{"compound": "V6B3C", "space_group": "Amm2", "method": "HSE06", "calculated electronic band gap [eV]": 0.00}
{"compound": "CdZn4Se4Te", "space_group": "Cm", "method": "PBEsol", "softest optical mode frequency at q = 0 (negative if unstable) [1/cm]": 44.96}
{"compound": "BaPr2CuO5", "space_group": "P4/mbm", "method": "r2SCAN", "u_rms,∥c(O, 298 K) [Å]": 0.087, "298 K rms displacement ⟨u_⊥c²⟩^(1/2) of oxygen atoms [Å]": 0.094}
{"compound": "LuMoFe", "space_group": "Imma", "method": "SevenNet-0 (machine-learned potential)", "softest optical mode frequency at q = 0 (negative if unstable) [1/cm]": 64.62}
{"compound": "Ni4Cu3", "space_group": "I4/mmm", "method": "r2SCAN", "G [GPa]": 81.8, "elastic modulus [GPa]": 215, "ν": 0.31, "ρ_calc [g/cm³]": 9.26, "bulk modulus B [GPa]": 192, "Ranganathan–Ostoja-Starzewski anisotropy index": 1.0}
{"compound": "calcite-type ZnCO3", "method": "HSE06", "calculated electronic band gap [eV]": 5.76}
{"compound": "Cu4Au3Ge", "space_group": "P4/mmm", "method": "r2SCAN", "electric field gradient (EFG) V_zz at germanium nuclei [×10²¹ V/m²]": -2.16, "EFG asymmetry parameter η at the Ge site": 0.00, "size of the Ge NMR quadrupolar coupling C_Q [MHz]": 10.2, "frequency of the uppermost Ge NQR line [MHz]": 1.71}
{"compound": "Ce2H4S", "space_group": "R-3m", "method": "r2SCAN shifted to the HSE06 gap", "refractive index in the long-wavelength limit": 2.36, "electronic dielectric constant": 5.55, "index of refraction n for 589 nm light": 2.50, "long-wavelength Δn": 0.055, "birefringence at 589 nm": 0.074, "absorption threshold for vertical transitions at α = 1 μm⁻¹ [eV]": 2.65}
{"compound": "PbSn2HgSe4", "space_group": "Cmmm", "method": "r2SCAN", "remark": "doubtful", "density of states N(E) averaged over approximately E_F ± 0.4 eV [states/eV per atom]": 0.182}
{"compound": "BaSrTe2", "space_group": "R-3m", "system": "free holes", "method": "r2SCAN with spin–orbit coupling", "(PF/τ)_max (300 K) [×10¹⁰ W/(m K² s)]": 5.9, "(PF/τ)_max (600 K) [×10¹⁰ W/(m K² s)]": 16, "(PF/τ)_max (900 K) [×10¹⁰ W/(m K² s)]": 30}
{"compound": "RbAgC2", "space_group": "P4/mmm", "method": "LDA", "atomic volume [Å³ per atom]": 24.5}
{"compound": "Na3TeF", "space_group": "Pm-3m", "system": "+2.4% uniaxial strain along [111]", "method": "r2SCAN+D4", "softest optical mode frequency at q = 0 (negative if unstable) [1/cm]": 102.5, "average high-frequency dielectric constant": 3.712, "isotropically averaged refractive index n(λ → ∞)": 1.927, "Δn (n_e − n_o)": 0.018}
{"compound": "V2IrAl", "space_group": "F-43m", "method": "r2SCAN", "mean Bader charge on vanadium atoms [e]": 0.77, "mean Bader charge on iridium atoms [e]": -3.30, "mean Bader charge on aluminum atoms [e]": 1.76}
{"compound": "Hf3Ta4TiSi4", "space_group": "Amm2", "method": "HSE06", "atomic volume [Å³ per atom]": 16.8}
{"compound": "Sc3TaFe8", "space_group": "R3m", "method": "r2SCAN", "total magnetic moment per atom [μ_B/atom]": 1.17}
{"compound": "Bi2Zr5O13", "space_group": "P-1", "method": "r2SCAN", "total magnetic moment per atom [μ_B/atom]": 0.00}
{"compound": "Ac3Pa2N5S2", "space_group": "I4/mmm", "method": "r2SCAN shifted to the HSE06 gap", "calculated onset–gap separation (E_onset − E_gap) [eV]": 1.23, "absorption threshold for vertical transitions at α = 10 μm⁻¹ [eV]": 4.01, "coefficient of direct absorption for 589 nm light [per μm]": 0.021, "ideal solar cell efficiency for a 0.5 μm thick absorber with direct absorption only [%]": 4.3}
{"compound": "RbCo2F6", "space_group": "C2/m", "method": "r2SCAN+U", "convex hull distance ΔE_hull [meV atom⁻¹]": 47, "ρ_calc [g/cm³]": 3.57}
{"compound": "Y12Ni5Sn", "space_group": "Immm", "method": "r2SCAN", "bare intraband plasma frequency ħω_p [eV]": 1.68, "unscreened plasma energy (minimum over polarisation directions) [eV]": 1.63, "lowest plasmon energy ħω_pl [eV]": 12.68, "solar absorptance of an opaque sample [%]": 45, "luminous transmittance T_lum for a 10 nm thin film [%]": 27, "width of the hyperbolic region [eV]": 0.00}
{"compound": "Sr2AlTaO6", "space_group": "P4/mmm", "method": "r2SCAN", "size of the Al NMR quadrupolar coupling C_Q [MHz]": 1.79, "frequency of the uppermost Al NQR line [MHz]": 0.537, "electric field gradient (EFG) V_zz at tantalum nuclei [×10²¹ V/m²]": -10.8, "EFG asymmetry parameter η at the Ta site": 0.00, "size of the Ta NMR quadrupolar coupling C_Q [MHz]": 826, "frequency of the uppermost Ta NQR line [MHz]": 177}
{"compound": "BaFe2Se3", "space_group": "Pmc21", "method": "r2SCAN+rVV10", "effective mass of electrons [m₀]": 25.00}
{"compound": "ZnNiFeF6", "space_group": "P4_2nm", "method": "r2SCAN+U", "convex hull distance ΔE_hull [meV atom⁻¹]": 4, "ρ_calc [g/cm³]": 4.66}
{"compound": "PdAlTe2", "space_group": "R3m", "method": "r2SCAN+rVV10", "calculated band gap with SOC [eV]": 0.00}
{"compound": "LaRuZn", "space_group": "P2_1/c", "method": "r2SCAN", "abs. cross section per particle volume (small sphere in water, 400–700 nm) [μm²/μm³]": 13, "abs. cross section per particle volume (small sphere in water, 700–1350 nm) [μm²/μm³]": 3.8}